Within r2SCAN+rVV10, PbHfS3 [Pnma] is found to have a conventional cell volume (20 atoms) of 469.8 Å³ and a volume per atom of 23.49 Å³.
Ag2CuAl [Pmmm] was studied in r2SCAN, where its unit cell volume (Z = 1) equals 60.78 Å³.
Within r2SCAN+rVV10, Ni2AlP [P21/c] is found to have a unit cell volume (Z = 4) of 193.7 Å³.
Zn3As2 [R-3c] was studied in PBEsol, where its unit cell volume (hexagonal axes) equals 537.4 Å³, its number of atoms in the cell equals 30 and its volume per atom equals 17.91 Å³.
Within PBEsol, Li2SrGeS4 [I-42m] is found to have a conventional cell volume of 326.2 Å³ and a number of atoms in the cell of 16.
Co2ZrSb [Fm-3m] was studied in r2SCAN, where its unit cell volume (16 atoms) equals 247.8 Å³ and its volume per atom equals 15.49 Å³.
Within rVV10, ordered HfS1.5Te0.5 [P3m1] is found to have a unit-cell volume (6 atoms) of 146.7 Å³.
Within PET-OMAD-S (machine-learned potential), Mg4SnSe5 [Immm] is found to have a volume of the unit cell (Z = 2) of 431.2 Å³.